DFT results

Formula & Symmetry & Case & Method & Remark & Highest zone-center phonon [cm-1] \\
\hline
In$_2$Ga$_2$BAs$_5$ & I$\bar{4}$m2 & +4.5% uniaxial deformation along [110], cell otherwise fixed & GGA-PBEsol & without LO-TO splitting & 489 \\
InAu2ZnAl & P3m1 & - & GGA-PBEsol & without LO-TO splitting & 264 \\
BaKAuF6 & C2 & - & SevenNet-0 (machine-learned potential) & without LO-TO splitting & 576 \\
LaAg$_2$O$_4$ & C2/c & - & r²SCAN & without LO-TO splitting & 556 \\
K2HOCl & P21/m & +1% uniaxial strain along [001] & r²SCAN & without LO-TO splitting & 3775 \\
Al$_4$LaY & F$\bar{4}$3m & - & GGA-PBEsol & without LO-TO splitting & 362 \\
RbCuSeTe$_2$ & C2/c & - & r²SCAN & without LO-TO splitting & 183 \\
LuSbO$_4$ & I4$_1$/a & fixed LaSbO$_4$ cell & r²SCAN & without LO-TO splitting & 640 \\